ordered Sr0.5Ca0.5GeN2 in I-4, No. 82 was studied in DFT (r2SCAN) (remark: has imaginary modes), where its most negative vibrational frequency of the lattice equals -32 cm-1, its phonon cutoff frequency equals 809 cm-1 and its zone-center wavenumber νLO of the highest longitudinal mode equals 809 cm-1.